V2Rh3Si in #65 by r²SCAN → ρ × λ (worst axis) 64.9 ×10⁻¹⁶ Ω m², transport spin polarisation -16 %
C14H12F2O8Zn in C2/c by r2SCAN+rVV10 → energy above hull (E_hull) 197 meV per atom, cohesive energy per atom 5.04 eV/atom, mass per unit volume 1.99 g/cm³
(1 1 0)-oriented Y5RuAg4 surface in #123, 9.9 Å thick by HSE → average DOS within approximately ±0.2 eV of the Fermi level 0.671 states/eV per atom
Li2MgBr4 in #65, electrons by r2SCAN with spin–orbit coupling → thermoelectric power (TEP) at 300 K with doping of 1e+18 per cubic centimetre -352 μV/K, thermoelectric power (TEP) at 300 K with doping of 1e+19 per cubic centimetre -167 μV/K, thermoelectric power (TEP) at 300 K with doping of 1e+20 per cubic centimetre -47 μV/K
Ru6ZnSi5 in #71 by r²SCAN → average Ru Bader charge -0.75 e, average Zn Bader charge 0.53 e, average Si Bader charge 0.80 e
In2V3Cl8 in #12 by HSE → largest unsigned sphere-projected magnetic moment among vanadium sites 2.48 μB
ZrPdPtAl in F-43m by r²SCAN → 4d orbital population per Zr atom (occupied states) 2.9, occupied Zr 4d band centre relative to E_F -3.33 eV, 4d orbital population per Pd atom (occupied states) 9.3, occupied Pd 4d band centre relative to E_F -3.70 eV, 5d orbital population per Pt atom (occupied states) 8.9, occupied Pt 5d band centre relative to E_F -4.10 eV
AlAsO4 (aluminium arsenate) in #20 by r²SCAN → G 25 GPa, modulus of elasticity in tension 49 GPa
FeSn3(PO4)6 in #146 by r2SCAN+U shifted to the HSE06 gap → calculated absorption onset relative to the band gap 0.08 eV, photon energy at which the direct absorption coefficient reaches 10 μm⁻¹ 1.19 eV, ideal PCE at 0.5 μm absorber thickness (direct transitions only) 27.3 %
CaNi2Pt in #166 by r²SCAN → magnetization 0.19 T, P(E_F) -50 %
Mn(AsF6)2 (manganese(II) hexafluoroarsenate) in #2 by HSE → largest unsigned sphere-projected magnetic moment among manganese sites 4.30 μB
V2O5 (vanadia) in #62, (0 0 1) surface, V-terminated, with 2 O (out of VO2), O, V (out of VO2) and 2 O beneath by r2SCAN+rVV10 → specific surface energy 0.33 J m-2
amorphous Al13.7Zr12.3Ta8.2O65.8 by r2SCAN+rVV10 (remark: a learned potential made the glass) → mass density ρ_m 5.534 g/cm³, modulus of elasticity in tension 133.781 GPa, mean cation coordination number 5.655, mean bond length ⟨d⟩ 1.999 angstrom, formation energy -3.312 eV/atom
C15H17N3O3S in #2 by r2SCAN with spin–orbit coupling → VB spin splitting 0.00 meV, coefficient α of the SOC-induced valence-band spin splitting 0.00 eV Å, conduction-band spin splitting Δ_c 0.00 meV, conduction band spin splitting parameter α_c 0.00 eV Å
Y2PdGa6 in Fm-3m by r²SCAN → colour parameter L* 82, a* value -1, b* coordinate in CIELAB colour space 5, C* (CIELAB color) 5
chalcopyrite copper aluminium diselenide in #122, Se-on-Al antisite defect (SeAl) by HSE → (+1/0) charge transition level above the VBM 0.37 eV, (+1/0) charge transition level below the CBM 1.91 eV, (0/-1) charge transition level above the VBM 0.94 eV, (0/-1) charge transition level below the CBM 1.34 eV, (-1/-2) charge transition level above the VBM 1.72 eV, (-1/-2) charge transition level below the CBM 0.56 eV
MgAu4Zn2In in #166 by r²SCAN → 5p orbital population per In atom (occupied states) 2.8, occupied In 5p band centre relative to E_F -4.08 eV
Ru(0001) on HfO2(101) (tetragonal zirconia structure) by r2SCAN+rVV10 (remark: this method failed a lab check: a work of adhesion's change between two substrates) → ideal work of separation (W_sep) 1.68 J m-2, W_ad (capped at 2γ_metal) 1.68 J m-2, contact angle 119 degrees
MoRu3 in #187 by r²SCAN → G 151 GPa, modulus of elasticity in tension 391 GPa, negative ratio of transverse to axial strain 0.29, mass per unit volume 11.8 g/cm³, bulk modulus 315 GPa, A^U 0.07
MgCd2Te3 in #9 by r²SCAN → calculated lowest direct bandgap 1.78 eV
SrCo2Ga2 in #70 by PET-OMat-S (machine-learned potential) → atomic volume 18.8 Å3/atom
RbKAgAs in #11 by r2SCAN+rVV10 → magnitude of the K quadrupole coupling constant 1.42 MHz, highest ν_NQR(K) 0.751 MHz, electric field gradient V_zz at Ag -20.7 ×10²¹ V/m², EFG asymmetry parameter η at the Ag site 0.18, electric field gradient V_zz at As -6.85 ×10²¹ V/m², EFG asymmetry parameter η at the As site 0.72
BaMnIrAs2 in I-4m2 by r²SCAN → absolute local spin moment on Mn including SOC 3.52 μB
La3BiO2 in #139 by r²SCAN → unscreened plasma frequency 3.48 eV, r.m.s. Fermi speed 4.20 ×10⁵ m/s, λ × ρ_0 18.1 ×10⁻¹⁶ Ω m², minimum plasma energy ħω_p 2.28 eV, maximum plasma frequency 3.94 eV, ρλ product along the best axis 14.6 ×10⁻¹⁶ Ω m²